Simulation summary

formula  space group  case  functional  remark  result
N5Si3Y  P212121  N-on-Si antisite defect, Wyckoff position 4a (0.03, 0.66, 0.84)  HSE06  further charges may be stable  transition level above valence band (+1/0) 2.16 eV; transition level below conduction band (+1/0) 2.98 eV; transition level above valence band (0/-1) 3.03 eV; transition level below conduction band (0/-1) 2.12 eV
La-Rh-Pt compound La8RhPt2  C2/m  -  r2SCAN  -  magnetisation 0.035 T; spin polarisation at Fermi level 8 %
Ti6FePd  C2/m  -  r2SCAN  -  plasma frequency 2.69 eV; rms Fermi velocity 2.31 ×10⁵ m/s; resistivity times mean free path 16.9 ×10⁻¹⁶ Ω m²; lowest plasma frequency 2.36 eV; highest plasma frequency 3.23 eV; resistivity times mean free path along best axis 12.7 ×10⁻¹⁶ Ω m²
mercury zinc telluride (HgZn2Te3)  Cc  -  HSE06, with r2SCAN's spin-orbit correction  -  calculated band gap in the photodiode 1.18 eV
yttrium nitride (YN)  P63/mmc  valence-band holes  r2SCAN + spin-orbit coupling  -  highest power factor over relaxation time (300 K) 7.0 ×10¹⁰ W/(m K² s); highest power factor over relaxation time (600 K) 25 ×10¹⁰ W/(m K² s); highest power factor over relaxation time (900 K) 49 ×10¹⁰ W/(m K² s)
AsO3Sc  C2/c  -  r2SCAN  -  mean on site force constant (Sc) 230 N/m; mean on site force constant (As) 367 N/m; mean on site force constant (O) 203 N/m
thallium molybdenum oxide (Tl6MoO12)  R-3  -  r2SCAN  -  hole mass (in the ab plane) 5.8 m_e; hole mass (along c) 8.1 m_e
Ca-Ag-Ga compound Ca2Ag5Ga5  Pmmm  -  r2SCAN  -  mean Bader basin volume (Ca) 14.7 Å³; mean Bader basin volume (Ag) 20.8 Å³; mean Bader basin volume (Ga) 19.6 Å³